DFT results

CaRh2TlGe in I4mm, at 5 GPa / PBEsol+DMFT / electronic heat capacity coefficient: 4.680 mJ/(mol K²)
Al₂AuTi in P4/mmm, tetragonal / DFT-r2SCAN / energy above the convex hull: 0.0 meV per atom / cohesive energy Ec: 4.36 eV atom⁻¹ / N(EF): 0.44 per eV per atom / γ_band: 4.12 mJ/(mol K²) / volumetric mass density: 7.89 g cm⁻³ / formation enthalpy with spin-orbit coupling: -0.561 eV atom⁻¹